First-principles data

Crystal & Space group & System & Theory & Result \\
\hline
Ga2MoTi3 & #164 & (0001) surface & DFT-r2SCAN & work function 3.52 eV \\
ZnCu3Sc4 & #47 & - & DFT-r2SCAN & ρλ along the worst axis 11.7 ×10⁻¹⁶ Ω m² \\
TaN (11-20) [P-62m] on top of Sb2Te3 (0001) [R-3m] & - & - & r2SCAN+rVV10 & closest atomic contact across the interface 3.07 Å \\
Li5Fe2N4 & I222 & - & DFT-r2SCAN & ΔEf -0.48 eV per atom \\